rhombohedral ZrIBr (R-3m) by r²SCAN+rVV10 => theoretical E<sub>g</sub> (freestanding monolayer) 0.99 eV
Mg3Si4O10(OH)2 (P-1) by r²SCAN+rVV10 => theoretical E<sub>g</sub> (freestanding monolayer) 6.27 eV
orthorhombic Si<sub>2</sub>Te (Cmcm) by rev-vdW-DF2 => theoretical E<sub>g</sub> (freestanding monolayer) 0.00 eV
monoclinic hafnium selenite (C2/m), orbitals: Hf O Se by r²SCAN+rVV10 => theoretical E<sub>g</sub> (freestanding monolayer) 4.73 eV
trigonal LaIrI (P-3m1) by r²SCAN+rVV10 => theoretical E<sub>g</sub> (freestanding monolayer) 0.00 eV